BEEF-vdW gives Sr2SI2 in R-3m a K0 of 14 GPa.